BaRhIn3Sn (space group Pmma) was studied in r2SCAN, where its C44 equals 35.1 GPa, its C55 equals 14.4 GPa and its C66 equals 35.8 GPa.
Within r²SCAN+U, Fe4Nb2O9 (space group Cc) is found to have a C11 of 247 GPa, a C12 of 139 GPa, a C13 of 121 GPa, a C22 of 244 GPa, a C23 of 117 GPa and a C33 of 242 GPa.
Within r2SCAN, ZrAu4 (space group I4/m) is found to have a C11 of 183 GPa, a C12 of 139 GPa, a C13 of 146 GPa, a C33 of 185 GPa, a C44 of 53.1 GPa and a C66 of 49.6 GPa.
Within r2SCAN, Y2Ru2Ge2C (space group C2/m) is found to have a C44 of 92.7 GPa, a C55 of 55.1 GPa, a C66 of 56.6 GPa, a C15 of 12.4 GPa, a C25 of 12.6 GPa and a C35 of -14.5 GPa.
Within r²SCAN+rVV10, C2H8Cl2CuN4 (space group C2/c) is found to have a C11 of 24.8 GPa, a C12 of 12.0 GPa, a C13 of 10.5 GPa, a C22 of 33.9 GPa, a C23 of 10.6 GPa and a C33 of 24.6 GPa.
Within r2SCAN, LiErGe (space group P-62m) is found to have a C11 of 120 GPa, a C12 of 27.6 GPa, a C13 of 39.6 GPa, a C33 of 151 GPa and a C44 of 68.9 GPa.
Within r2SCAN, Gd2HfO5 (space group Cmcm) is found to have a C44 of 58.4 GPa, a C55 of 60.8 GPa and a C66 of 12.0 GPa.
C28H16Cu2F8N2O10 (space group P-1) was studied in r²SCAN+rVV10, where its C11 equals 27.3 GPa, its C12 equals 13.7 GPa, its C13 equals 17.0 GPa, its C22 equals 63.2 GPa, its C23 equals 27.9 GPa and its C33 equals 39.9 GPa.